Task: estimate the HSE06+D3 result for WMoS4 (No. 187).
Answer: cell volume 109.5 Å³ and number of formula units Z 1

Task: estimate the PBE result for Nd3MnPt5 (No. 148).
Answer: unit cell volume (hexagonal axes, Z = 6) 1137 Å³

Task: estimate the PBE result for V2CoB6 (No. 191).
Answer: cell volume V 68.76 Å³ and number of atoms in the cell 9

Task: estimate the r²SCAN result for sibirskite (CaBO2(OH)).
Answer: cell volume (Z = 4) 253.9 Å³ and volume per atom 10.58 Å³

Task: estimate the PBE result for WTaSi2 (No. 187).
Answer: cell volume 62.40 Å³ and number of formula units Z 1

Task: estimate the MS1 result for Pd2PtAl (No. 123).
Answer: volume of the unit cell (Z = 1) 57.04 Å³ and volume per atom 14.26 Å³

Task: estimate the PBEsol result for Sr2FeAgO6 (No. 148).
Answer: volume of the unit cell (hexagonal axes) 359.1 Å³ and number of formula units Z 3

Q: What does PBEsol+D3 give for KSbBr4 (No. 12)?
A: The conventional cell volume is 382.1 Å³, the number of formula units Z is 2 and the volume per atom is 31.84 Å³.

Q: What does PET-OMat-S (machine-learned potential) give for Rh3Al5 (No. 187)?
A: The unit-cell volume is 118.9 Å³ and the number of formula units Z is 1.

Task: estimate the PBEsol result for ordered AcOBr0.75Cl0.25 (No. 107).
Answer: volume of the unit cell (24 atoms) 530.5 Å³

Q: What does PBEsol give for ErYGaCd (No. 216)?
A: The cell volume V (16 atoms) is 376.4 Å³ and the volume per atom is 23.52 Å³.

Q: What does PET-MAD-S 1.6 (machine-learned potential) give for GeAl2 (P-3m1)?
A: The unit cell volume is 50.15 Å³, the number of formula units Z is 1 and the volume per atom is 16.72 Å³.